Calculations on Ru2CrGe (Fm-3m) with r²SCAN yield a formation energy from the elements of -0.3 eV/atom.
With r2SCAN+U+rVV10, we obtain for FeSn2O2Cl2 (#12) a formation energy from the elements of -1.4 eV/atom.
Calculations on Pt2GaAl3 (#26) with r²SCAN yield a formation energy from the elements of -0.8 eV/atom.
Calculations on Ba2BiBr (#166) with r2SCAN+rVV10 yield a formation energy from the elements of -1.7 eV/atom.
Calculations on alpha-tellurium(IV) oxide (#92) with revPBE yield a formation energy from the elements of -0.8 eV/atom. Experimentally, it has a formation enthalpy of -324.8 kJ/mol, or -1.122 eV/atom.
With r2SCAN+U, we obtain for Y2VO5 (#19) a formation energy from the elements of -3.4 eV/atom.
With r²SCAN, we obtain for K3BeH5 (#140) a formation energy from the elements of -0.4 eV/atom.
Calculations on cubic double perovskite Sr2AlSbO6 with r²SCAN yield a formation energy from the elements of -2.8 eV/atom.
Calculations on Sn5Ge3O8 (P4mm) (P4mm order with 33% unlike pairs) with DFT-LDA (remark: doubtful: it includes the strain energy of another functional's geometry) yield a formation energy from the elements of -1.4 eV/atom.
Calculations on Nb2WCoB3 (#63) with r²SCAN yield a formation energy from the elements of -0.6 eV/atom.
Calculations on LiZrSn (#129) with r²SCAN yield a formation energy from the elements of -0.5 eV/atom.
Calculations on MnAu7 (#139) with r²SCAN yield a formation energy from the elements of -0.1 eV/atom.
With vdW-DF-cx, we obtain for V2Ir5Mn (#38) (remark: doubtful: it includes the strain energy of another functional's geometry) a formation energy from the elements of -0.5 eV/atom.
Calculations on Be2GeON2 (#9) with r²SCAN yield a formation energy from the elements of -1.4 eV/atom.
Calculations on Al6CON4 (#4) with HSEsol yield a formation energy from the elements of -1.5 eV/atom.
Calculations on D022 tantalum trialuminide with rev-vdW-DF2 yield a formation energy from the elements of -0.3 eV/atom. Experiment gives it a formation enthalpy of -26.1 kcal/mol (298 K).
With DFT-LDA, we obtain for RuCoCuAl (#99) (remark: doubtful: it includes the strain energy of another functional's geometry) a formation energy from the elements of -0.1 eV/atom.
With GGA-PBEsol, we obtain for Sr3Ti2SnO9 (#164) a formation energy from the elements of -2.9 eV/atom.
Calculations on SrPtBi (P-6m2) with r2SCAN+rVV10 yield a formation energy from the elements of -0.8 eV/atom.
Calculations on Fr2EuInI6 (#225) with r2SCAN+rVV10 yield a formation energy from the elements of -1.4 eV/atom.
With r²SCAN, we obtain for BaCaPtO3 (#12) a formation energy from the elements of -2.2 eV/atom.
Calculations on Y3Rh9Sn3As2 (#189) with r²SCAN yield a formation energy from the elements of -0.8 eV/atom.
With r²SCAN, we obtain for Ti2IrAu2 (#65) a formation energy from the elements of -0.6 eV/atom.
Calculations on Mn2ZnAs2 (#164) with B3LYP yield a formation energy from the elements of -0.4 eV/atom.